Q: What does r2SCAN+rVV10 give for P-6m2 WC(10-10) on a Fm-3m TaN(100) substrate, coincidence cell 2?
A: The ideal work of separation (W_sep) is 4.26 J/m^2, the d_min (film–substrate) is 2.02 Å and the Φ(film) − Φ(substrate) is 2.29 eV.

Q: What does r2SCAN+rVV10 give for P42/mnm MgF2(101) on a P21 Te2O5(001) substrate?
A: The ideal work of separation (W_sep) is 0.98 J/m^2, the d_min (film–substrate) is 2.01 Å and the interfacial dipole shift is -0.01 eV.

Q: What does r2SCAN+rVV10 give for Im-3m Cs(110) on a Pm-3m RuAl(110) substrate?
A: The ideal work of separation (W_sep) is 1.11 J/m^2, the d_min (film–substrate) is 2.99 Å and the Φ(film) − Φ(substrate) is -2.65 eV.

Q: What does r2SCAN+rVV10 give for Pm-3m FeRh(110) on an Im-3 IrP3(110) substrate (remark: this method failed a lab check: work of separation)?
A: The ideal work of separation (W_sep) is 2.97 J/m^2.

Task: estimate the r2SCAN+rVV10 result for Im-3m W(110) on a P21/c Ba3As14(011) substrate (remark: this method failed a lab check: work of separation).
Answer: ideal work of separation (W_sep) 2.58 J/m^2

Q: What does r2SCAN+rVV10 give for Ia-3 Gd2O3(110) on Cmcm CaPtO3(110)?
A: The ideal work of separation (W_sep) is 2.20 J/m^2, the d_min (film–substrate) is 2.02 Å and the interfacial dipole shift is -2.04 eV.

Q: What does r2SCAN+rVV10 give for P21/m MoTe2(001) on a Fm-3m VH2(110) substrate?
A: The ideal work of separation (W_sep) is 1.18 J/m^2, the d_min (film–substrate) is 2.64 Å and the Φ(film) − Φ(substrate) is 0.755 eV.

Q: What does r2SCAN+rVV10 give for Pmmn Cu3Ge(001) on a C2/m PaOBr3(10-1) substrate (remark: this method failed a lab check: work of separation)?
A: The ideal work of separation (W_sep) is 0.26 J/m^2.

Task: estimate the r2SCAN+rVV10 result for C2/m CuNbO3(110) on an I41/a ZrGeO4(112) substrate.
Answer: ideal work of separation (W_sep) 1.79 J/m^2, d_min (film–substrate) 1.75 Å and interfacial dipole shift -0.14 eV

Q: What does r2SCAN+rVV10 give for Pnma BaSi2O5(100) on a P63/mmc MoSe2(0001) substrate?
A: The ideal work of separation (W_sep) is 0.267 J/m^2, the d_min (film–substrate) is 3.45 Å and the interfacial dipole shift is -0.238 eV.

Q: What does r2SCAN+rVV10 give for Cmm2 V2MoO8(010) on I41/amd In2S3(001)?
A: The ideal work of separation (W_sep) is 0.35 J/m^2, the d_min (film–substrate) is 2.41 Å and the interfacial dipole shift is 0.29 eV.

Q: What does r2SCAN+rVV10 give for Fm-3m ErSb(100) on a P63/mmc PtSn(10-11) substrate?
A: The ideal work of separation (W_sep) is 2.07 J/m^2, the d_min (film–substrate) is 2.68 Å and the Φ(film) − Φ(substrate) is -0.77 eV.